{"formula": "Au8Zn", "sg": "#139", "xc": "r2SCAN meta-GGA", "E_hull [meV per atom]": 8, "cohesive energy Ec [eV atom⁻¹]": 3.26, "electronic DOS g(EF) [per eV per atom]": 0.31, "bare linear specific-heat coefficient γb [mJ/(mol K²)]": 6.57, "ρ_calc [g/cc]": 17.64, "formation energy per atom including spin-orbit coupling [eV atom⁻¹]": -0.061}
{"formula": "K2PuHfS4", "sg": "#10", "xc": "r2SCAN meta-GGA", "E_hull [meV per atom]": 29, "cohesive energy Ec [eV atom⁻¹]": 4.71, "electronic DOS g(EF) [per eV per atom]": 0.38, "bare linear specific-heat coefficient γb [mJ/(mol K²)]": 7.28, "ρ_calc [g/cc]": 5.30, "formation energy per atom including spin-orbit coupling [eV atom⁻¹]": -1.807}
{"formula": "Rh2Cu5", "sg": "#15", "xc": "r2SCAN meta-GGA", "E_hull [meV per atom]": 61, "cohesive energy Ec [eV atom⁻¹]": 4.28, "electronic DOS g(EF) [per eV per atom]": 0.84, "bare linear specific-heat coefficient γb [mJ/(mol K²)]": 13.86, "ρ_calc [g/cc]": 10.14}
{"formula": "V2W4Mo", "sg": "#1", "xc": "r2SCAN meta-GGA", "E_hull [meV per atom]": 14, "cohesive energy Ec [eV atom⁻¹]": 6.78, "electronic DOS g(EF) [per eV per atom]": 0.45, "bare linear specific-heat coefficient γb [mJ/(mol K²)]": 7.35, "ρ_calc [g/cc]": 14.68, "formation energy per atom including spin-orbit coupling [eV atom⁻¹]": -0.076}
{"formula": "BaNi2P2", "sg": "#139", "xc": "r2SCAN meta-GGA", "E_hull [meV per atom]": 0.0, "cohesive energy Ec [eV atom⁻¹]": 4.51, "electronic DOS g(EF) [per eV per atom]": 0.66, "bare linear specific-heat coefficient γb [mJ/(mol K²)]": 7.85, "ρ_calc [g/cc]": 5.73}
{"formula": "Ca2Cu2Zn15", "sg": "#166", "xc": "r2SCAN meta-GGA", "E_hull [meV per atom]": 35, "cohesive energy Ec [eV atom⁻¹]": 1.98, "electronic DOS g(EF) [per eV per atom]": 0.30, "bare linear specific-heat coefficient γb [mJ/(mol K²)]": 13.5, "ρ_calc [g/cc]": 6.70}
{"formula": "Na2Ti3O7", "sg": "#11", "xc": "r2SCAN meta-GGA", "phonon contribution to the entropy (T = 50 K) [J/(mol K)]": 14, "phonon contribution to the entropy (T = 100 K) [J/(mol K)]": 58, "phonon contribution to the entropy (T = 200 K) [J/(mol K)]": 155, "phonon contribution to the entropy (T = 298 K) [J/(mol K)]": 238, "phonon contribution to the entropy (T = 600 K) [J/(mol K)]": 416, "phonon contribution to the entropy (T = 1000 K) [J/(mol K)]": 562, "experimental value": "standard entropy 233.9 J/(mol K) (monoclinic, 298.15 K)"}
{"formula": "TiAl3N4", "sg": "Pm-3m", "xc": "r2SCAN meta-GGA", "orientation-averaged linear thermal expansion coefficient αL(300 K) [×10⁻⁶ K⁻¹]": 7.012, "Grüneisen parameter at 300 K": 1.795, "isobaric heat capacity Cp at T = 300 K [J/(mol K)]": 136.80, "S_298.15 [J/(mol K)]": 93.20}
{"formula": "MnPd12Sb3", "sg": "#123", "xc": "r2SCAN meta-GGA", "E_hull [meV per atom]": 27, "cohesive energy Ec [eV atom⁻¹]": 4.14, "electronic DOS g(EF) [per eV per atom]": 0.28, "bare linear specific-heat coefficient γb [mJ/(mol K²)]": 10.7, "ρ_calc [g/cc]": 11.07, "formation energy per atom including spin-orbit coupling [eV atom⁻¹]": -0.377}
{"formula": "amorphous C0.78H0.22 (2.332 g/cm3)", "xc": "r2SCAN+rVV10", "remark": "a learned potential made the glass", "phonon entropy at 300 K [k_B per atom]": 0.547, "zero-point energy per atom [meV per atom]": 201}
{"formula": "Sc4CoZnAlGa", "sg": "#166", "case": "2 + 2 superlattice", "xc": "PBEsol+DMFT", "electronic specific-heat coefficient γ [mJ/(mol K²)]": 13.592}
{"formula": "HfCoPdAl", "sg": "#216", "xc": "r2SCAN meta-GGA", "E_hull [meV per atom]": 33, "cohesive energy Ec [eV atom⁻¹]": 5.36, "electronic DOS g(EF) [per eV per atom]": 0.35, "bare linear specific-heat coefficient γb [mJ/(mol K²)]": 3.28, "ρ_calc [g/cc]": 10.11, "formation energy per atom including spin-orbit coupling [eV atom⁻¹]": -0.663}
{"formula": "Nb3TaRu4", "sg": "P4/mmm", "xc": "PBEsol+DMFT", "electronic specific-heat coefficient γ [mJ/(mol K²)]": 22.520}
{"formula": "NbW", "sg": "Cmmm", "case": "(010) surface, 4.5 Å film", "xc": "PBEsol+DMFT", "electronic specific-heat coefficient γ [mJ/(mol K²)]": 7.114}
{"formula": "trigonal LiNbO3", "xc": "r2SCAN meta-GGA", "heat capacity at constant volume (50 K) [J/(mol K)]": 8.0, "heat capacity at constant volume (100 K) [J/(mol K)]": 33.0, "heat capacity at constant volume (200 K) [J/(mol K)]": 73.5, "heat capacity at constant volume (298 K) [J/(mol K)]": 94.0, "heat capacity at constant volume (600 K) [J/(mol K)]": 115.0, "heat capacity at constant volume (1000 K) [J/(mol K)]": 121.0, "experimental value": "heat capacity 94.5 J/(mol K) (300 K)"}
{"formula": "CuRhGeS4", "sg": "Imma", "xc": "r2SCAN meta-GGA", "phonon contribution to the entropy (T = 50 K) [J/(mol K)]": 10.5, "phonon contribution to the entropy (T = 100 K) [J/(mol K)]": 44.1, "phonon contribution to the entropy (T = 200 K) [J/(mol K)]": 117.6, "phonon contribution to the entropy (T = 298 K) [J/(mol K)]": 175.0, "phonon contribution to the entropy (T = 600 K) [J/(mol K)]": 289.1, "phonon contribution to the entropy (T = 1000 K) [J/(mol K)]": 375.9}